Simulation summary

* Ba₄MgN₆Si₂ (#70), C incorporated on the N sublattice (CN), site 16f at 0.12 0.51 0.12: r2SCAN with HSE06 band edges unpaired-electron count n_unp at a net charge of +1 0.00, unpaired-electron count n_unp at a net charge of 0 1, unpaired-electron count n_unp at a net charge of -1 0.00
* zinc blende silicon carbide, H incorporated on the C sublattice (HC): r2SCAN with HSE06 band edges (remark: further charges may be stable) unpaired-electron count n_unp at a net charge of +3 0.00, unpaired-electron count n_unp at a net charge of +1 0.00, unpaired-electron count n_unp at a net charge of 0 1
* AgCuIn₂S₄ (#121), N incorporated on the S sublattice (NS): r2SCAN with HSE06 band edges (remark: further charges may be stable) unpaired-electron count n_unp at a net charge of 0 1, unpaired-electron count n_unp at a net charge of -1 0.00
* ZnBe2S3 (Fdd2), S vacancy, site 16b at 0.02 0.42 0.62: r2SCAN with HSE06 band edges unpaired-electron count n_unp at a net charge of +2 0.00, unpaired-electron count n_unp at a net charge of 0 0.00, unpaired-electron count n_unp at a net charge of -1 1, unpaired-electron count n_unp at a net charge of -2 0.00
* CsSe₃TbZn (#63), Cs vacancy defect (VCs): r2SCAN+rVV10 with HSE06 band edges (remark: further charges may be stable) unpaired-electron count n_unp at a net charge of 0 1, unpaired-electron count n_unp at a net charge of -1 0.00
* sulvanite Cu₃S₄V (#215), H in an interstitial position (Hᵢ): r2SCAN with HSE06 band edges unpaired-electron count n_unp at a net charge of +1 0.00, unpaired-electron count n_unp at a net charge of 0 1, unpaired-electron count n_unp at a net charge of -1 0.00
* maricite-type AgMgO₄V, antisite Mg on the Ag sublattice (Mg(Ag)): r2SCAN with HSE06 band edges (remark: further charges may be stable) unpaired-electron count n_unp at a net charge of +1 0.00, unpaired-electron count n_unp at a net charge of 0 1
* Sr2YSbO6 (P21/c), Mn on Sb's site: r2SCAN with HSE06 band edges unpaired-electron count n_unp at a net charge of -1 3, unpaired-electron count n_unp at a net charge of -2 4, unpaired-electron count n_unp at a net charge of -3 5
* Ca₃N₃V (#63), Ca vacancy defect (Va(Ca)), site 4c at 0 0.11 0.25: r2SCAN with HSE06 band edges (remark: further charges may be stable) unpaired-electron count n_unp at a net charge of -1 1, unpaired-electron count n_unp at a net charge of -2 0.00
* AuFO (#148), antisite O on the F sublattice (OF): r2SCAN with HSE06 band edges unpaired-electron count n_unp at a net charge of 0 1
* MoS₄W (#35), H in an interstitial position (Hᵢ): r2SCAN+rVV10 with HSE06 band edges unpaired-electron count n_unp at a net charge of +1 0.00, unpaired-electron count n_unp at a net charge of 0 1, unpaired-electron count n_unp at a net charge of -1 0.00
* AlBaNbO₅ (#15), antisite Al on the Nb sublattice (AlNb): r2SCAN with HSE06 band edges unpaired-electron count n_unp at a net charge of +1 1, unpaired-electron count n_unp at a net charge of 0 0.00, unpaired-electron count n_unp at a net charge of -1 1, unpaired-electron count n_unp at a net charge of -2 0.00
* B₂₁CsNa₈O₃₆ (#82), Cs vacancy defect (VCs): r2SCAN with HSE06 band edges (remark: further charges may be stable) unpaired-electron count n_unp at a net charge of 0 1, unpaired-electron count n_unp at a net charge of -1 0.00
* K₃Na₂P₃Sn (#64), Ni incorporated on the Sn sublattice (NiSn): r2SCAN+rVV10 with HSE06 band edges unpaired-electron count n_unp at a net charge of +1 1, unpaired-electron count n_unp at a net charge of -1 3
* tetragonal lanthanum vanadate, F incorporated on the O sublattice (F(O)): r2SCAN with HSE06 band edges unpaired-electron count n_unp at a net charge of +1 0.00, unpaired-electron count n_unp at a net charge of 0 1
* La(CN2)F (Cmcm), N vacancy: r2SCAN with HSE06 band edges unpaired-electron count n_unp at a net charge of +1 0.00, unpaired-electron count n_unp at a net charge of 0 1, unpaired-electron count n_unp at a net charge of -2 1
* N₁₂P₆SZn₄ (#217), As incorporated on the S sublattice (AsS): r2SCAN with HSE06 band edges unpaired-electron count n_unp at a net charge of +2 3, unpaired-electron count n_unp at a net charge of +1 2, unpaired-electron count n_unp at a net charge of 0 1, unpaired-electron count n_unp at a net charge of -1 0.00
* O₉Pb₃Ti₂Zr (#8), Al incorporated on the Ti sublattice (AlTi), site 2a at 0.31 0 0.82: r2SCAN with HSE06 band edges unpaired-electron count n_unp at a net charge of +1 0.00, unpaired-electron count n_unp at a net charge of 0 1, unpaired-electron count n_unp at a net charge of -1 0.00
* CsSb(PO4)2 (P-3), Si on Sb's site: r2SCAN with HSE06 band edges (remark: further charges may be stable) unpaired-electron count n_unp at a net charge of 0 1, unpaired-electron count n_unp at a net charge of -1 0.00
* Ag₂MgSiTe₄ (#121), antisite Ag on the Mg sublattice (AgMg): r2SCAN+rVV10 with HSE06 band edges unpaired-electron count n_unp at a net charge of 0 1, unpaired-electron count n_unp at a net charge of -1 0.00
* AsBa₂BrSe₃ (#62), antisite Se on the As sublattice (SeAs): r2SCAN+rVV10 with HSE06 band edges (remark: further charges may be stable) unpaired-electron count n_unp at a net charge of +1 0.00, unpaired-electron count n_unp at a net charge of 0 1, unpaired-electron count n_unp at a net charge of -1 0.00, unpaired-electron count n_unp at a net charge of -3 0.00
* Ba₂F₄O₃W (#9), Cl incorporated on the O sublattice (ClO), site 4a at 0.06 0.41 0.18: r2SCAN with HSE06 band edges unpaired-electron count n_unp at a net charge of +1 0.00, unpaired-electron count n_unp at a net charge of 0 1
* ScVO₄ (scandium vanadate) (#63), O vacancy defect (Va(O)), site 8f at 0 0.24 0.04: r2SCAN with HSE06 band edges (remark: further charges may be stable) unpaired-electron count n_unp at a net charge of +2 0.00, unpaired-electron count n_unp at a net charge of +1 1
* SSeZn₂ (#115), antisite Se on the Zn sublattice (SeZn): r2SCAN with HSE06 band edges unpaired-electron count n_unp at a net charge of +2 0.00, unpaired-electron count n_unp at a net charge of +1 1, unpaired-electron count n_unp at a net charge of 0 0.00, unpaired-electron count n_unp at a net charge of -1 1, unpaired-electron count n_unp at a net charge of -2 0.00